According to r²SCAN+rVV10, Se2 Ta1 in C2/m has an average Bader volume of Ta of 13.5 Å3 and an average Bader volume of Se of 26.3 Å3.